r2SCAN gives non-crystalline Ta0.55Ti0.32Sr0.13Ox (remark: a learned potential made the glass) a zero-frequency dielectric constant of 19.2.
r2SCAN predicts that amorphous As23Ge21Sb26Te30 (remark: a learned potential made the glass) has a zero-frequency dielectric constant of 28.091.
r2SCAN predicts that amorphous B0.68Y0.17Si0.15O1.575 (remark: a learned potential made the glass) has a zero-frequency dielectric constant of 6.32.
r2SCAN predicts that amorphous Al0.54Si0.28Ti0.18O1.73 (remark: a learned potential made the glass) has a zero-frequency dielectric constant of 8.745.
r2SCAN gives amorphous Hf0.6La0.4OxNy (N/(N+O) = 0.46) (remark: a learned potential made the glass) a zero-frequency dielectric constant of 25.3.
r2SCAN gives non-crystalline Si0.44Al0.23B0.19Ti0.14Ox (remark: a learned potential made the glass) a zero-frequency dielectric constant of 5.527.
r2SCAN predicts that amorphous Al0.61Si0.39OxNy (N/(N+O) = 0.28) (remark: a learned potential made the glass) has a zero-frequency dielectric constant of 8.234.
r2SCAN predicts that amorphous Sn0.59Al0.25Ga0.16O1.795 (remark: a learned potential made the glass) has a zero-frequency dielectric constant of 13.283.
r2SCAN predicts that amorphous Si84Al16 oxynitride with 60% N (remark: a learned potential made the glass) has a zero-frequency dielectric constant of 7.882.
r2SCAN predicts that amorphous H0.34Si0.34N0.32 (density 2.326 g/cm³) (remark: a learned potential made the glass) has a zero-frequency dielectric constant of 6.340.
r2SCAN predicts that amorphous Si0.64Mg0.14Zn0.14Al0.08O1.68 (remark: a learned potential made the glass) has a zero-frequency dielectric constant of 5.727.
r2SCAN gives amorphous Zn0.64In0.36O1.18 (remark: a learned potential made the glass) a zero-frequency dielectric constant of 13.815.
r2SCAN gives amorphous Ta0.69Al0.26Ga0.05O2.19 (remark: a learned potential made the glass) a zero-frequency dielectric constant of 13.216.
r2SCAN predicts that amorphous Si0.8Al0.2OxNy (N/(N+O) = 0.73) (remark: a learned potential made the glass) has a zero-frequency dielectric constant of 7.835.
r2SCAN gives amorphous Al0.76Ca0.13Si0.11O1.49 (remark: a learned potential made the glass) a zero-frequency dielectric constant of 8.438.
r2SCAN gives amorphous Si0.65N0.27C0.08 (density 2.417 g/cm³) (remark: a learned potential made the glass) a zero-frequency dielectric constant of 13.4.